First-principles data

| Crystal | Symmetry | System | Functional | Remark | Result | lab value |
|---|---|---|---|---|---|---|
| Al3In4MgN12SbSnZn2 | P1 | - | r2SCAN+rVV10 | - | ΔHf -0.6 eV/atom | - |
| FeNi14Ru | Amm2 | 99Ru Mössbauer spectrum | DFT (r2SCAN) | - | chemical isomer shift of Ru relative to ruthenium metal 0.03 mm/s; Ru quadrupole coupling constant -0.19 mm/s; Vzz(Ru) -2.45 ×10²¹ V/m²; Ru quadrupolar asymmetry parameter ηQ 0.12 | - |
| C3Cr2NbW | Cm | - | DFT (r2SCAN) | doubtful | net spin moment 0.1 μ_B/atom | - |
| Bi6CaLa | P4/mmm | substitutional Si on the Bi site (next to 8 Bi and 4 Ca), 1 out of 24 | TM | doubtful: it includes the strain energy of another functional's geometry | substitution energy 1.1 eV | - |
| Chevrel phase HoMo6Se8 | - | - | DFT (r2SCAN) | - | ε1 at 633 nm 22; imaginary dielectric function ε2(633 nm) 11 | - |
| 4H-CSi | P63mc | substitutional P on the C site complexed with interstitial C | hybrid DFT (HSE06) | - | total magnetic moment in charge state +2 1 μB; total magnetic moment in charge state +1 0 μB; total magnetic moment in charge state -1 0 μB | - |
| Ge3SnO8 | Cmmm | - | DFT (r2SCAN) | - | lowest zone-center optical phonon frequency (negative if imaginary) 147.8 1/cm; mean phonon thermal conductivity κph at a temperature of 300 K 27.81 W/m-K; lattice thermal conductivity (κxx + κyy + κzz)/3 at 300 K with one isotope per element 29.06 W/m-K | - |
| FFeO | Pmn21 | - | r2SCAN+U | - | Vzz(Fe) 5.34 ×10²¹ V/m²; Fe quadrupolar asymmetry parameter ηQ 0.01; Vzz(O) -5.63 ×10²¹ V/m²; O quadrupolar asymmetry parameter ηQ 0.42; absolute value of eQV_zz/h at the oxygen nucleus 3.48 MHz; highest nuclear quadrupole resonance frequency of oxygen 1.01 MHz | - |
| Br5Na4Tl | Immm | - | r2SCAN+rVV10 shifted to the HSE06 gap | - | refractive index along the a axis at 589 nm 1.85; index of refraction along b at a wavelength of 589 nm 1.93; refractive index at 589 nm for light polarized along c 1.87 | - |
| Al2AuTi | P4/mmm | - | DFT (PBEsol) | - | lowest zone-center optical phonon frequency (negative if imaginary) 132.7 1/cm | - |
| AsGa2Sb | P-4m2 | - | B1WC | - | computed E_gap 0.7 eV | GaAs0.5Sb0.5 (alloy, F-43m): band gap = 0.81 eV |
| Bi2GeSe4 | R3m | - | DFT-LDA | without LO-TO splitting | top zone-centre optical mode 204 1/cm | - |